Computed values

Ca₂GdO₃ (space group No. 164) by HSE06 (remark: not the ground state) -> conventional cell volume 84.12 Å³, number of atoms in the cell 6